[r2SCAN] ZnSc2S4 thiospinel: shear modulus = 37 GPa, Young's modulus = 97 GPa
[r2SCAN+rVV10] MnSeF (P3m1): shear modulus = 13.7 GPa, Young's modulus = 36.8 GPa, Poisson ratio = 0.34, density = 4.85 g/cm³, hydrostatic bulk modulus = 29.9 GPa, universal anisotropy index = 3.3
[r2SCAN] monoclinic FeSeS (#10): shear modulus = 111 GPa, Young's modulus = 262 GPa, Poisson ratio = 0.18, density = 6.14 g/cm³, hydrostatic bulk modulus = 136 GPa, universal anisotropy index = 0.22
[r2SCAN] orthorhombic Y3Ir8B6 (#69): shear modulus = 129 GPa, Young's modulus = 327 GPa, Poisson ratio = 0.27, density = 13.5 g/cm³, hydrostatic bulk modulus = 239 GPa, universal anisotropy index = 0.12
[r2SCAN] rhombohedral Ti5Al2C3 (#166): shear modulus = 132 GPa, Young's modulus = 309 GPa
[r2SCAN] Hf4NiGe4 (C2/m): shear modulus = 78 GPa, Young's modulus = 199 GPa
[r2SCAN+rVV10] rhombohedral YZrN2 (#166): shear modulus = 159 GPa, Young's modulus = 385 GPa
[r2SCAN+rVV10] hexagonal BaMo3Te3 (#176): shear modulus = 33 GPa, Young's modulus = 83 GPa
[r2SCAN] Na4Mn2O5 (Fddd): shear modulus = 58 GPa, Young's modulus = 144 GPa
[r2SCAN] YAu6Ga (C2/m): shear modulus = 19.8 GPa, Young's modulus = 56.2 GPa, Poisson ratio = 0.42, density = 15.1 g/cm³, hydrostatic bulk modulus = 116 GPa, universal anisotropy index = 2.4
[r2SCAN] Y3Mg3N (Fd-3m): shear modulus = 42 GPa, Young's modulus = 103 GPa
[r2SCAN] tetragonal LaZnAl6 (#123): shear modulus = 42.2 GPa, Young's modulus = 106 GPa, Poisson ratio = 0.26, density = 3.79 g/cm³, hydrostatic bulk modulus = 71.6 GPa, universal anisotropy index = 0.26
[r2SCAN] La2FeAl4Ge2 (I4/mmm): shear modulus = 56.5 GPa, Young's modulus = 136 GPa, Poisson ratio = 0.21, density = 5.29 g/cm³, hydrostatic bulk modulus = 77.4 GPa, universal anisotropy index = 0.13
[r2SCAN] tetragonal Mg4RhAg3 (#123): shear modulus = 40.8 GPa, Young's modulus = 105 GPa, Poisson ratio = 0.28, density = 6.35 g/cm³, hydrostatic bulk modulus = 80.7 GPa, universal anisotropy index = 1.0
[r2SCAN] Ga15Sn8IrO32 (P1): shear modulus = 29 GPa, Young's modulus = 75 GPa
[r2SCAN] monoclinic Sc9O3N7 (#8): shear modulus = 131 GPa, Young's modulus = 318 GPa
[r2SCAN+rVV10] PrAuBi2 (P4/nmm): shear modulus = 23.9 GPa, Young's modulus = 64.2 GPa, Poisson ratio = 0.35, density = 11.6 g/cm³, hydrostatic bulk modulus = 69.4 GPa, universal anisotropy index = 0.62
[r2SCAN] Ca3LaGa2 (Pmc21): shear modulus = 16.7 GPa, Young's modulus = 42.9 GPa, Poisson ratio = 0.29, density = 3.72 g/cm³, hydrostatic bulk modulus = 32.4 GPa, universal anisotropy index = 1.4
[r2SCAN] monoclinic Ba3Pt2Au4 (#12): shear modulus = 19.0 GPa, Young's modulus = 51.4 GPa, Poisson ratio = 0.36, density = 10.7 g/cm³, hydrostatic bulk modulus = 54.8 GPa, universal anisotropy index = 0.79
[r2SCAN] monoclinic Ca2Pd3As2 (#12): shear modulus = 29.6 GPa, Young's modulus = 79.3 GPa, Poisson ratio = 0.34, density = 6.79 g/cm³, hydrostatic bulk modulus = 81.5 GPa, universal anisotropy index = 1.8
[r2SCAN] orthorhombic CaLaRh2As2 (#44): shear modulus = 31.6 GPa, Young's modulus = 85.9 GPa, Poisson ratio = 0.36, density = 6.89 g/cm³, hydrostatic bulk modulus = 100 GPa, universal anisotropy index = 0.23
[r2SCAN] orthorhombic SrCuScTe3 (#63): shear modulus = 19 GPa, Young's modulus = 49 GPa
[r2SCAN] C15 Laves phase BaPd2 (#227): shear modulus = 26.3 GPa, Young's modulus = 71.3 GPa, Poisson ratio = 0.35, density = 9.04 g/cm³, hydrostatic bulk modulus = 81.7 GPa, universal anisotropy index = 0.71
[r2SCAN] monoclinic Mg4Cu2Ga5 (#10): shear modulus = 30.9 GPa, Young's modulus = 80.2 GPa, Poisson ratio = 0.30, density = 5.10 g/cm³, hydrostatic bulk modulus = 63.5 GPa, universal anisotropy index = 0.71